{"formula": "Zn₂MnPN₄", "sg": "I4̄2m, no. 121", "xc": "DFT (r2SCAN)", "net magnetic moment [μB per atom]": 0.0}